{"formula": "CrScTeO6", "sg": "#163", "xc": "r2SCAN+U", "rms displacement at 298 K (Sc, c) [Å]": 0.061, "rms displacement at 298 K (Sc, perpendicular to c) [Å]": 0.065, "rms displacement at 298 K (Cr, c) [Å]": 0.064, "rms displacement at 298 K (Cr, perpendicular to c) [Å]": 0.051, "rms displacement at 298 K (Te, c) [Å]": 0.055, "rms displacement at 298 K (Te, perpendicular to c) [Å]": 0.048}